Simulation summary

CdSb2 in I4122, temperature: 300, bands: hse06, doping: 19 by Boltzmann transport with scattering in proportion to the density of states (r²SCAN's bands fitted to HSE06's, with spin-orbit coupling) -> thermopower at n = 10¹⁹ cm⁻³ and T = 300 K with a scattering rate proportional to the density of states -64 uV/K, Seebeck coefficient α at nh = 10¹⁹ cm⁻³ and T = 300 K with relaxation time τ ∝ 1/DOS 84 uV/K